Calculations on Gd4ON3 (space group Cmmm) with r2SCAN meta-GGA yield a formation energy relative to the convex hull of 0.0 meV atom⁻¹, a cohesion energy of 6.32 eV/atom, a Fermi-level density of states of 0.16 per eV per atom, an unenhanced Sommerfeld coefficient γ of 3.04 mJ/(mol K²) and a volumetric mass density of 9.43 g/cm^3.
Calculations on BaMgPt2Sn (space group I-4m2) with r2SCAN meta-GGA yield a formation energy relative to the convex hull of 95 meV atom⁻¹, a cohesion energy of 4.52 eV/atom, a Fermi-level density of states of 0.50 per eV per atom, an unenhanced Sommerfeld coefficient γ of 5.85 mJ/(mol K²), a volumetric mass density of 9.52 g/cm^3 and a SOC-corrected formation energy of -0.815 eV/atom.